a calculation of masses (PBEsol's bands fitted to HSE06's, without spin-orbit coupling) predicts that Ca2ThSb2I2 in R-3m (carriers: electrons) has a minimum vertical separation between the two lowest conduction bands near the CBM (HSE06) of 1.51 eV and a minimum vertical separation between the two lowest conduction bands near the CBM (HSE06, up to 5 eV) of 1.51 eV.